Computed values

At the r²SCAN level, Ba₃Pd₄Au₄ (space group I4̄3m) shows a states at Fermi level with spin-orbit coupling of 0.16 per eV per atom.

According to r2SCAN+rVV10, Sr₃Pd₂Bi₃ (space group Cmcm) has a states at Fermi level with spin-orbit coupling of 0.30 per eV per atom.

According to r²SCAN, Nb₂W₃Mo₂ (space group R3̄m) has a states at Fermi level with spin-orbit coupling of 0.43 per eV per atom.

According to r²SCAN, TiCoPt (space group Cmcm) has a states at Fermi level with spin-orbit coupling of 0.54 per eV per atom and a cohesive energy with spin-orbit coupling of 5.41 eV/atom.

According to r²SCAN, TiTa6Mo2 (space group C2/m) has a states at Fermi level with spin-orbit coupling of 0.99 per eV per atom.

At the r²SCAN level, Yb₃Sn₅ (space group Cmcm) shows a states at Fermi level with spin-orbit coupling of 1.09 per eV per atom.

At the r²SCAN level, Li₆AuCd₅ (space group Immm) shows a states at Fermi level with spin-orbit coupling of 0.29 per eV per atom.

At the r2SCAN+rVV10 level, Te (space group Cmmm) shows a states at Fermi level with spin-orbit coupling of 0.49 per eV per atom.